Simulation summary

At the DFT (r2SCAN) level, Ga3AuLa (I-4m2) shows a V_zz(La) of 2.29 ×10²¹ V/m², an EFG asymmetry (La) of 0.00, a La NQCC (absolute value) of 11.4 MHz and a La NQR frequency ν_NQR (highest line) of 2.44 MHz. At the HISS+SOC level, the (100) surface of IrPdGe2 (Pmn21) (3.6 Å film) shows a D(E) averaged from about 0.2 eV below to about 0.2 eV above E_F of 0.402 states/eV per atom. At the DFT (r2SCAN) level, InNi7P2 (I4/mmm) shows an ε″ (interband, 0.5 eV) of 58, an ε″ (interband, 0.75 eV) of 47, an ε″ (interband, 1 eV) of 47, an ε″ (interband, 1.25 eV) of 38, an ε″ (interband, 1.5 eV) of 25 and an ε″ (interband, 2 eV) of 17. According to DFT (r2SCAN), YLa2O3 (P-3m1) has a superconducting critical temperature T_c at μ* = 0.10 of 12 K and a superconducting critical temperature T_c at μ* = 0.16 of 8.0 K. According to MS-PBEl, NiW (Pmma) has a volume per atom of 13.0 Å³/atom. At the DFT (r2SCAN) level, InZn3Mg4 (P4/mmm) shows a reflection dip wavelength λ_dip of 570 nm and a dip reflectivity R_dip of 71 %. At the DFT (r2SCAN) level, Ga4AgCa5 (P4/mmm) shows a resistivity × MFP, worst axis of 16.9 ×10⁻¹⁶ Ω m². At the DFT (r2SCAN) level, Al3Ga4MgCa2 (P-4m2) shows a L* value of 82, a redness (a*) of -3, a CIELAB b* (+ yellow, − blue) of 0.00 and a chroma C* of 3. According to DFT (r2SCAN), Zn3Cu2Sc3 (P-62m) has a lattice constant a of 6.691 Å and a cell length c of 3.538 Å. At the DFT (r2SCAN) level, ZnKP (P63/mmc) shows a largest ω_LO among the polar modes of 368 cm⁻¹. At the DFT-PBEsol level, PdYLiGe (F-43m) (remark: without LO-TO splitting) shows a top zone-centre optical mode of 344 cm⁻¹. At the DFT-PBEsol level, TaNbC2 (Pmmn) shows a frequency of the lowest Γ-point optical mode (negative values denote imaginary frequencies) of 115.6 cm⁻¹. At the N12 level, AgSc5Se4S4 (Imm2) shows a ΔH_f of -1.45 eV/atom. At the mTASK level, the (001) surface of SnSSe (F-43m) (10.6 Å film) shows a valence band maximum below the vacuum level of 5.88 eV. At the DFT (r2SCAN) level, SnGa2Au4Sr (R-3m) shows a resistivity × MFP, worst axis of 82.8 ×10⁻¹⁶ Ω m². At the DFT (r2SCAN) level, SnPd5Ca2Ge2 (P4/mbm) shows a V_zz(Ge) of 1.99 ×10²¹ V/m², an EFG asymmetry (Ge) of 0.07, a Ge NQCC (absolute value) of 9.43 MHz and a Ge NQR frequency ν_NQR (highest line) of 1.57 MHz. At the r²SCAN, against HSE06's band edges level, interstitial Cl in Y3Si6N11 (P4bm) shows a depth of the donor charge transition level from the CBM of 3.53 eV, an acceptor ionization energy of 0.96 eV and a deepest defect energy level (above the VBM or below the CBM, whichever is closer) of 0.96 eV. At the DFT (r2SCAN) level, ZrRh2Ba3O9 (P63/mmc) shows a V_zz(Rh) of 6.19 ×10²¹ V/m², an EFG asymmetry (Rh) of 0.00, a V_zz(Zr) of 1.29 ×10²¹ V/m², an EFG asymmetry (Zr) of 0.00, a Zr NQCC (absolute value) of 5.49 MHz and a Zr NQR frequency ν_NQR (highest line) of 1.65 MHz. According to DFT (r2SCAN), IrAmRa2O6 (Fm-3m) has a L* value of 32, a redness (a*) of -9, a CIELAB b* (+ yellow, − blue) of -19 and a chroma C* of 21. According to PET-MAD-S 1.6 (machine-learned potential), C13H11Br2N2Sb (Cm) (+2% biaxial strain in the (001) plane) has a strain energy per atom of 0.329 meV atom⁻¹ and a half-trace of the in-plane stress tensor (compression negative) of 0.198 GPa. According to DFT (r2SCAN), RhNi2Co (Ama2) has a normalized volume derivative of the magnetic moment, (V/M)(dM/dV) of 0.59 and a K of 226 GPa. According to r²SCAN+rVV10, ZnCuNiSc (F-43m) has a volume per atom of 13.7 Å³/atom. At the r²SCAN + spin-orbit coupling level, SrCa2WN4 (Pmn21) shows a SOC-induced valence-band spin splitting of 0.00 meV and a conduction-band spin splitting of 4 meV. According to DFT (r2SCAN), FeMn2 (I4/mmm) has an electronic DOS at the Fermi energy of 0.93 per eV per atom. At the HSE06 + spin-orbit coupling level, p-type conduction in ordered MgHf0.5Ti0.5N2 (P2/m) shows a Seebeck coefficient at 900 K and a carrier concentration of 1e+18 cm⁻³ of 698 uV/K, a Seebeck coefficient at 900 K and a carrier concentration of 1e+19 cm⁻³ of 500 uV/K, a Seebeck coefficient at 900 K and a carrier concentration of 1e+20 cm⁻³ of 311 uV/K and a Seebeck coefficient at 900 K and a carrier concentration of 1e+21 cm⁻³ of 155 uV/K. According to DFT-PBEsol, ZnCaTeO5 (C2/c) has a harmonic average of the effective mass of holes over crystal directions of 1.912 mₑ. According to rev-vdW-DF2, germanium-site antimony in pyrochlore Lu2Ge2O7 (Fd-3m) (1 of 8 replaced) has a computed width of the largest electronic gap close to E_F of 2.523 eV and a computed energy separation between the highest filled and lowest empty states of 0.000 eV. At the DFT (r2SCAN) level, Nb2Ru3Al (Cmmm) shows a V_zz(Nb) of -1.40 ×10²¹ V/m², an EFG asymmetry (Nb) of 0.22, a Nb NQCC (absolute value) of 10.8 MHz, a Nb NQR frequency ν_NQR (highest line) of 1.80 MHz, a V_zz(Al) of 0.96 ×10²¹ V/m² and an EFG asymmetry (Al) of 0.02. At the r²SCAN+rVV10 level, Rb3AuS2 (R-3c) shows a ΔH_f of -1.09 eV/atom. At the r²SCAN+rVV10 level, PuGaBa2S5 (Cmc21) shows a V_zz(Ga) of -5.78 ×10²¹ V/m², an EFG asymmetry (Ga) of 0.24, a Ga NQCC (absolute value) of 23.9 MHz and a Ga NQR frequency ν_NQR (highest line) of 12.1 MHz. At the DFT (r2SCAN) level, La3Au5Si2 (Cm) shows a magnetic moment per atom of 0.00 μB per atom. At the r²SCAN+rVV10 level, LuCsS2 (P63/mmc) (for T = 300 K) shows a lattice contribution to the thermal conductivity along a within one grain of size 100 nm of 3.6 W m-1 K-1, a lattice contribution to the thermal conductivity along b within one grain of size 100 nm of 3.6 W m-1 K-1 and a grain-interior phonon thermal conductivity parallel to c at 100 nm grain size of 1.8 W m-1 K-1.